Calculated properties

HSE06+D3 run on MgN2Th (space group R-3m, rhombohedral) finished: unit-cell volume (hexagonal axes) = 169.3 Å³, number of formula units Z = 3
HSE06 run on LaMgNi2Zn2 (space group P-3m1, trigonal) finished: unit-cell volume (6 atoms) = 107.4 Å³
SOGGA run on CsF7LuY (space group Amm2, orthorhombic) finished: unit-cell volume (20 atoms) = 341.2 Å³
r2SCAN+U run on FeMo2O8Rb (space group P-3m1, trigonal) finished: unit-cell volume (Z = 1) = 210.8 Å³
PBE run on CaNiSi (space group Pnma, orthorhombic) finished: unit-cell volume (12 atoms) = 207.1 Å³
PBEsol run on AlAs4GaInY (space group Pm, monoclinic) finished: unit-cell volume (Z = 1) = 211.6 Å³
r2SCAN run on BTa3 (space group Pmmn, orthorhombic) finished: unit-cell volume (Z = 4) = 234.7 Å³
r2SCAN run on NaSbSn (space group P6_3mc, hexagonal) finished: unit-cell volume (Z = 2) = 190.5 Å³
PET-OMAD-S (machine-learned potential) run on Ga2S2Se (space group Imm2, orthorhombic) finished: unit-cell volume (Z = 2) = 222.3 Å³, volume per atom = 22.23 Å³
PBEsol run on HfO6RuSn2 (space group P4/mmm, tetragonal) finished: unit-cell volume (10 atoms) = 128.2 Å³, volume per atom = 12.82 Å³
r2SCAN run on CaSe4Y2 (space group Imma, orthorhombic) finished: unit-cell volume = 794.1 Å³, number of atoms in the cell = 28
MACE-MPA-0 (machine-learned potential) run on Au7Co3 (space group C2/m, monoclinic) finished: unit-cell volume = 325.9 Å³, number of atoms in the cell = 20